{"formula": "MgZnSi2N4", "sg": "#7", "xc": "PBEsol", "unit cell volume [Å³]": 168.0, "number of formula units Z": 2, "volume per atom [Å³]": 10.50}
{"formula": "Li4VO2F3", "sg": "P63/mmc", "xc": "r2SCAN+rVV10", "volume of the conventional unit cell [Å³]": 155.8, "number of atoms in the cell": 20}